DFT results

Q: What does HSE06 give for Ge<sub>Si</sub> in alpha-quartz SiO<sub>2</sub> (remark: shallow levels aren't counted)?
A: The most positive stable net charge is 0 e and the minimum stable charge is -1 e.

Q: What does r²SCAN+U give for CsCr(AsO4)2 [C2/m]?
A: The atomic volume is 16.0 A^3/atom.

Task: estimate the HSE03 result for InSbSe [Cm].
Answer: calculated band gap E<sub>g</sub> 1.37 eV

Q: What does r²SCAN+rVV10 give for CuScO<sub>2</sub> (11-20) (P6<sub>3</sub>/mmc) deposited on GaAs (100) (F-43m)?
A: The W<sub>sep</sub> is 1.08 J/m², the shortest film–substrate distance is 1.95 Å and the interface dipole potential step ΔV is -1.75 eV.

Q: What does r²SCAN+U give for Mn<sub>3</sub>O<sub>2</sub>F<sub>4</sub> [C2]?
A: The mean net atomic charge of Mn from Bader analysis is 1.83 e, the mean net atomic charge of O from Bader analysis is -1.16 e and the mean net atomic charge of F from Bader analysis is -0.79 e.

Q: What does r2SCAN give for La<sub>6</sub>Co<sub>2</sub>Ga [Immm]?
A: The mean net atomic charge of La from Bader analysis is 0.73 e, the mean net atomic charge of Co from Bader analysis is -1.44 e and the mean net atomic charge of Ga from Bader analysis is -1.53 e.

Q: What does HSE06 give for holes in NdCdGa [P-62m]?
A: The Seebeck coefficient at 900 K and a carrier concentration of 1e+18 cm⁻³ is -25 uV/K, the Seebeck coefficient at 900 K and a carrier concentration of 1e+19 cm⁻³ is -24 uV/K, the Seebeck coefficient at 900 K and a carrier concentration of 1e+20 cm⁻³ is -21 uV/K and the Seebeck coefficient at 900 K and a carrier concentration of 1e+21 cm⁻³ is 32 uV/K.

Task: estimate the r2SCAN result for PrIrGe [Pnma].
Answer: DOS at E<sub>F</sub> with SOC 0.36 per eV per atom

Task: estimate the r²SCAN+U+rVV10 result for RbCdMnBr<sub>5</sub> [C2/c].
Answer: mean net atomic charge of Rb from Bader analysis 0.86 e, mean net atomic charge of Cd from Bader analysis 1.10 e, mean net atomic charge of Mn from Bader analysis 1.31 e and mean net atomic charge of Br from Bader analysis -0.66 e

Experiment gives unstrained BaSe3 (BaS3 type, P-421m) a = 7.28, c = 4.25 Å (X-ray powder diffraction) and a density of 5.52 g/cm³ (X-ray powder diffraction).
Q: What does r2SCAN give for BaSe3 [P-421m] (+1.2% uniaxial strain along [100])?
A: The c lattice constant is 4.275 Å, the theoretical density is 5.342 g/cc, the average nearest-neighbor distance is 2.629 Å, the shortest Se–neighbor distance in the first coordination shell is 2.382 Å, the longest center-to-vertex distance in the Se coordination polyhedron is 2.382 Å and the avg. transverse strain ε<sub>T</sub> is -0.406 %.

Q: What does optB88-vdW give for V7Mo2 [C2/m] (at 6 GPa)?
A: The density of states within about 0.2 eV of the Fermi energy is 1.348 states/eV per atom.

Q: What does r²SCAN + SOC give for MnPd<sub>4</sub>Al<sub>3</sub> [R-3m]?
A: The MAE/V is 0.15 MJ/m³, the MCA energy is 0.11 meV per magnetic atom, the μ₀H_K is 0.84 T, the magnetic hardness parameter √(K/(μ₀M_s²)) is 0.98, the BH_max limit is 39 kJ/m³ and the spin magnetisation is 0.44 T.

Task: estimate the r²SCAN and r²SCAN+rVV10 result for AuAl5Te8 [P-42m] (remark: signs depend on the cell's orientation).
Answer: ionic contribution to the Pockels coefficient r<sub>63</sub> 1.07 pm/V and ionic contribution to the Pockels coefficient r<sub>41</sub> 0.37 pm/V

Q: What does r2SCAN give for MnNiP4 [P2/m]?
A: The orbital-resolved DOS at E<sub>F</sub> for Mn 3d (eV⁻¹ per Mn atom) is 0.22, the orbital-resolved DOS at E<sub>F</sub> for Ni 3d (eV⁻¹ per Ni atom) is 0.12 and the orbital-resolved DOS at E<sub>F</sub> for P 3p (eV⁻¹ per P atom) is 0.058.

Task: estimate the HSE06 result for the (001) face of double perovskite Sr<sub>2</sub>NdSbO<sub>6</sub> (terminated by O over 2 Sr, from the bulk band edges) (remark: 4f levels left out).
Answer: valence band maximum below the vacuum level 5.30 eV

Q: What does r2SCAN give for Zr<sub>3</sub>Au<sub>2</sub>Al<sub>4</sub> [C2/m]?
A: The absorption cross section per unit volume of a small sphere in water from 400 to 700 nm is 15 μm²/μm³ and the absorption cross section per unit volume of a small sphere in water from 700 to 1350 nm is 5.0 μm²/μm³.

Q: What does r2SCAN give for Zr<sub>3</sub>Au<sub>2</sub>In [P4/mmm]?
A: The lattice parameter a is 3.140 Å, the c lattice constant is 12.38 Å, the theoretical density is 10.64 g/cc and the average nearest-neighbor distance is 3.000 Å.

Q: What does HSE06 give for La<sub>2</sub>UO<sub>6</sub> [P2<sub>1</sub>2<sub>1</sub>2<sub>1</sub>]?
A: The calculated band gap E<sub>g</sub> is 4.06 eV.

Task: estimate the r2SCAN result for Ni<sub>6</sub>AuZnN<sub>2</sub> [Fm-3m].
Answer: per-atom electron population of the occupied Ni(3d) states 8.8, band center ε_3d − E<sub>F</sub> of occupied Ni states -1.74 eV, per-atom electron population of the occupied Au(5d) states 9.7, band center ε_5d − E<sub>F</sub> of occupied Au states -4.65 eV, per-atom electron population of the occupied Zn(3d) states 10 and band center ε_3d − E<sub>F</sub> of occupied Zn states -7.30 eV

Q: What does r2SCAN give for Hf<sub>5</sub>CoRh<sub>4</sub> [P4/mmm]?
A: The magnetic moment per atom is 0.00 μ_B/atom.

Task: estimate the HSE06 result for BeCd<sub>3</sub>Se<sub>2</sub>Te<sub>2</sub> [Fmm2] (remark: doubtful: it includes the strain energy of another functional's geometry).
Answer: E<sub>mix</sub> (ref. Be<sub>2</sub>SeTe and Cd<sub>2</sub>SeTe, both P-4m2) 21.17 meV/atom

Q: What does r²SCAN with HSE06's shift give for ZnO-Ga<sub>2</sub>O<sub>3</sub> glass (molar ratio 68.4:31.6) (remark: a learned potential made the glass)?
A: The refractive index n at λ = 633 nm is 1.935.

Q: What does r2SCAN give for Ni6ZnAl3 [P21/m]?
A: The principal EFG component V<sub>zz</sub> at the Zn site is 0.82 ×10²¹ V/m², the η of the EFG at Zn is 0.98, the size of the Zn NMR quadrupolar coupling C<sub>Q</sub> is 2.41 MHz and the frequency of the uppermost Zn NQR line is 0.640 MHz.

Q: What does r²SCAN+rVV10 give for Gd<sub>5</sub>Y<sub>3</sub>O<sub>12</sub> [I2<sub>1</sub>2<sub>1</sub>2<sub>1</sub>]?
A: The formation enthalpy is -3.83 eV/atom.